## Sc3Pt2AuIn3 (space group P-62m)
r2SCAN results
cell volume V (9 atoms): 176.4 Å³

## YAlAs$_{2}$ (yttrium aluminum arsenide) (space group I4$_{1}$/amd, tetragonal)
r2SCAN+rVV10 results
cell volume V: 348.2 Å³
number of formula units Z: 4

## MgCd$_{3}$O$_{4}$ (magnesium cadmium oxide) (space group Pm$\bar{3}$m, cubic)
PET-OMat-S (machine-learned potential) results
cell volume V: 103.3 Å³
number of formula units Z: 1

## Mg3SnCl8 (space group R-3m)
r2SCAN+rVV10 results
cell volume V (hexagonal axes, 36 atoms): 871.6 Å³
volume per atom: 24.21 Å³

## AlVTa$_{2}$O$_{8}$ (aluminum vanadium tantalum oxide) (space group I$\bar{4}$, tetragonal)
PBEsol results
cell volume V (Z = 2): 234.6 Å³

## In$_{6}$Sb$_{3}$PAs$_{2}$ (space group P3m1, trigonal)
LDA results
cell volume V (Z = 1): 362.7 Å³

## Cu3Au-type TiIr$_{3}$
SevenNet-l3i5 (machine-learned potential) results
cell volume V (4 atoms): 58.34 Å³

## Lu$_{2}$SeO$_{5}$ (space group Aem2, orthorhombic)
rVV10 results
cell volume V: 904.6 Å³
number of atoms in the cell: 64

## ZrPtP$_{2}$Cl$_{2}$ (space group P2/m, monoclinic)
MACE-MPA-0 (machine-learned potential) results
cell volume V: 125.4 Å³
number of formula units Z: 1

## BaGd2O4 (space group Pnma)
r2SCAN results
cell volume V (Z = 4): 452.2 Å³

## Pd$_{3}$Al intermetallic (space group Fm$\bar{3}$m, cubic)
SCAN+rVV10 results
cell volume V (Z = 4): 229.5 Å³

## Al$_{3}$In$_{2}$Ga$_{3}$N$_{8}$ (aluminum indium gallium nitride) (space group P$\bar{4}$, tetragonal)
MACE-MPA-0 (machine-learned potential) results
cell volume V (16 atoms): 195.3 Å³
volume per atom: 12.21 Å³